Simulation summary

H2N–Si–O–Si(NH)–F dimer under +2% strain by VASP (PBE, half hole) -> Si 2p chemical shift for the left atom 1.43 eV, Si 2p CLS (right atom) 1.98 eV